According to PET-OMAD-S (machine-learned potential), ScCdPS (space group R3m, No. 160) has a conventional cell volume (hexagonal axes) of 299.4 Å³ and a number of atoms in the cell of 12. At the r2SCAN+SOC level, Bi4S5Te (space group C2/m) shows a cell volume of 642.7 Å³ and a number of formula units Z of 2. According to rSCAN, SnCuZr (space group P-6m2, No. 187) has a cell volume (6 atoms) of 112.8 Å³. According to DFT-PBE, tungsten diarsenide (WAs<sub>2</sub>) (space group C2/m, No. 12) has a unit cell volume (Z = 4) of 208.1 Å³. At the AM05 level, ZnKRbTe (space group F-43m, No. 216) shows a volume of the conventional unit cell (16 atoms) of 555.9 Å³. According to DFT-PBEsol, Zr<sub>3</sub>Mg (space group P6<sub>3</sub>/mmc, No. 194) has a volume of the conventional unit cell (8 atoms) of 173.4 Å³ and a volume per atom of 21.67 Å³. At the DFT-PBEsol level, ordered Hf<sub>0.5</sub>Ti<sub>0.5</sub>Mo (space group P4/mmm, No. 123) shows a volume of the unit cell (4 atoms) of 66.04 Å³ and a volume per atom of 16.51 Å³. At the DFT (r2SCAN) level, Au<sub>2</sub>NiLa<sub>2</sub> (space group C2/m, No. 12) shows a conventional cell volume (Z = 4) of 484.1 Å³ and a volume per atom of 24.20 Å³. At the rigid-ion Morse (force field) level, Zn<sub>4</sub>Si<sub>3</sub>GeO<sub>12</sub> (space group R3, No. 146) shows a cell volume (hexagonal axes) of 538.5 Å³ and a number of formula units Z of 3. According to WC, PbBa<sub>4</sub>SeI<sub>2</sub> (space group P2/m, No. 10) has a volume of the unit cell (8 atoms) of 330.7 Å³. According to DFT (r2SCAN), NiAgAl4 (space group P4/mmm) has a unit cell volume of 100.1 Å³ and a number of formula units Z of 1. At the rev-vdW-DF2 level, InCdBaH (space group P4/nmm, No. 129) shows a unit cell volume of 200.9 Å³ and a number of atoms in the cell of 8.